Computed values

[DFT (r2SCAN)] Ba3In9Sn2 (Immm): reflectivity at 450 nm = 63 %, reflectivity at 550 nm = 62 %, reflectivity at 633 nm = 62 %, reflectivity at 650 nm = 62 %
[DFT (r2SCAN)] LiCeGe2 (Pnma): reflectivity at 450 nm = 47 %, reflectivity at 550 nm = 46 %, reflectivity at 633 nm = 45 %, reflectivity at 650 nm = 44 %
[DFT (r2SCAN)] La4YC10 (Fmmm, orthorhombic): reflectivity at 450 nm = 15 %, reflectivity at 550 nm = 71 %, reflectivity at 633 nm = 87 %, reflectivity at 650 nm = 88 %
[DFT (r2SCAN)] ScZrFeCu (F-43m): reflectivity at 450 nm = 41 %, reflectivity at 550 nm = 46 %, reflectivity at 633 nm = 55 %, reflectivity at 650 nm = 56 %
[DFT (r2SCAN)] FeCo3Ir4 (I4/mmm): reflectivity at 450 nm = 73 %, reflectivity at 550 nm = 75 %, reflectivity at 633 nm = 74 %, reflectivity at 650 nm = 75 %
[DFT (r2SCAN)] ZrAu (P4/mmm, tetragonal): reflectivity at 450 nm = 44 %, reflectivity at 550 nm = 48 %, reflectivity at 633 nm = 57 %, reflectivity at 650 nm = 60 %
[DFT (r2SCAN)] LaNiPdGe2 (P4/nmm, tetragonal): reflectivity at 450 nm = 38 %, reflectivity at 550 nm = 49 %, reflectivity at 633 nm = 47 %, reflectivity at 650 nm = 48 %
[DFT (r2SCAN)] LaIr2PdAl4 (R-3m, rhombohedral): reflectivity at 450 nm = 49 %, reflectivity at 550 nm = 55 %, reflectivity at 633 nm = 55 %, reflectivity at 650 nm = 56 %
[DFT (r2SCAN)] MgRu2Sn (P4/mmm, tetragonal): reflectivity at 450 nm = 50 %, reflectivity at 550 nm = 42 %, reflectivity at 633 nm = 32 %, reflectivity at 650 nm = 32 %